Simulation summary

| Crystal | Symmetry | Case | Method | Result |
|---|---|---|---|---|
| ordered BaS0.5Se0.5 | P4/mmm | - | r²SCAN | lowest Γ-point phonon frequency excluding acoustic modes (imaginary reported as negative) 58.10 cm-1; average electronic part of the relative permittivity 4.566; average lattice thermal conductivity at 300 K 4.803 W m⁻¹ K⁻¹; lattice contribution to the thermal conductivity normal to the c axis at 300 K 4.817 W m⁻¹ K⁻¹; lattice thermal conductivity in the c direction at 300 K 4.775 W m⁻¹ K⁻¹; average lattice thermal conductivity of the isotopically pure crystal at 300 K 4.839 W m⁻¹ K⁻¹ |
| Ga3Al3N4As2 | P3m1 | - | r²SCAN | crystal density 4.779 g/cm3; average nearest-neighbor distance ⟨dNN⟩ 1.990 angstrom; a 3.404 angstrom; cell length c 17.17 angstrom; mean distance between the nitrogen site and the 4 closest atoms 2.011 angstrom |
| Mg2SnSi2O8 | C2/m | on the lattice of Mg2SnGe2O8 | evGW0@r2SCAN | calculated electronic band gap 5.77 eV |
| SrB2O4 | P21/c | 600 K | r²SCAN | median group velocity vg of the heat carriers in the most thermally resistive direction 2.1 km/s; median phonon lifetime (heat-carrying modes, minimum-κ direction) 6.5 ps |
| CsCdInAs2 | C2/m | - | r2SCAN+rVV10 shifted to the HSE06 gap | calculated absorption onset relative to the band gap 0.14 eV; direct absorption onset at α = 10 μm⁻¹ 2.19 eV; α at 589 nm (direct transitions only) 8.9 per μm; photovoltaic efficiency limit of a 0.5 μm film from direct optical transitions 26.0 % |
| Rb2GaTiCl6 | C2/m | - | HSE | calculated electronic band gap 2.79 eV |
| HfTa3C2 | P-3m1 | Na_Hf defect, 25% Na-doped | HSE | near-Fermi-level density of states (DOS, window half-width ≈ 0.4 eV) 0.402 states/eV per atom |
| V(110)/MgGeO3(11-1) stack | - | - | r2SCAN+rVV10 | shortest interfacial contact distance 1.97 angstrom; interfacial dipole 1.00 eV |
| Ca2Cu2HfS5 | C2/m | - | r²SCAN | bulk modulus B 65 GPa |
| Fr2NaMnH6 | P-3m1 | - | r²SCAN | magnetic moment per atom 0.00 μB per atom |
| TiPd2Zn | I4/mmm | - | PET-OMAD-S (machine-learned potential) | lowest Γ-point phonon frequency excluding acoustic modes (imaginary reported as negative) 113.4 cm-1 |
| CaY2Sb2 | P4/mbm | - | r2SCAN+rVV10 | ρλ figure of merit along the worst transport axis 93.7 ×10⁻¹⁶ Ω m² |